Calculated properties

formula & symmetry & system & functional & theoretical min. direct gap [eV] \\
\hline
ScBi3Se6 & P21/m & (010) surface, 4.0 Å film & HISS+SOC & 1.710 \\
GeSeTe & P2$_1$/m & isolated sheet, 1-layer-thick film & DFT (r2SCAN) & 0.173 \\
Mg$_2$TiO$_4$ (magnesium orthotitanate) & I4/mmm & - & DFT (r2SCAN) & 2.427 \\
Al$_2$MgSe$_4$ & I$\bar{4}$2m & +1.5% (001) biaxial strain & QSGW & 4.041 \\